Simulation summary

Task: estimate the r2SCAN result for orthorhombic Fe5Al3 in Cmmm.
Answer: total spin moment 12.37 μB/formula unit

Q: What does r2SCAN+rVV10 give for monoclinic Ga3CrTe6 in C2/m (remark: the magnetic order is undecided)?
A: The total spin moment is 3.0 μB/formula unit.

Q: What does r2SCAN give for triclinic ZnV7O17 in P-1?
A: The total spin moment is 0.00 μB/formula unit.

Task: estimate the HSE06 result for monoclinic NaCr2S4 in P2/m.
Answer: total spin moment 5.16 μB/formula unit

Q: What does r2SCAN give for CrTi3Te6 in C2/m?
A: The total spin moment is 0.41 μB/formula unit.

Q: What does PBE+U give for orthorhombic ZnGeCrO4 in Pnma (remark: another spin order may be lower)?
A: The total spin moment is 4.0 μB/formula unit.

Task: estimate the r2SCAN result for NbCo2Si in Fm-3m.
Answer: total spin moment 2.93 μB/formula unit

Task: estimate the r2SCAN result for orthorhombic La3Zn11 in Immm.
Answer: total spin moment 0.00 μB/formula unit

Task: estimate the r2SCAN result for tetragonal MnCoSi4 in P4/mmm.
Answer: total spin moment 0.00 μB/formula unit

Task: estimate the HSE06 result for VMo2TaSe8 in P3m1 (remark: another spin order may be lower).
Answer: total spin moment 1.55 μB/formula unit

Task: estimate the r2SCAN+rVV10 result for HgCd7Te8 in F-43m.
Answer: total spin moment 0.00 μB/formula unit

Task: estimate the r2SCAN+rVV10 result for CsRbAu2 in Fm-3m.
Answer: total spin moment 0.00 μB/formula unit

Q: What does r2SCAN0 give for KAlSi3O8 in P-1?
A: The total spin moment is 0.00 μB/formula unit.

Task: estimate the PBE result for orthorhombic silver(II) chloride (AgCl2) in Pbca.
Answer: total spin moment 0.00 μB/formula unit

Q: What does r2SCAN+rVV10 give for Ba6Pt3Bi in P21/m?
A: The total spin moment is 0.00 μB/formula unit.

Task: estimate the LDA result for triclinic MnAsSe2S2 in P-1 (remark: another spin order may be lower).
Answer: total spin moment 2.14 μB/formula unit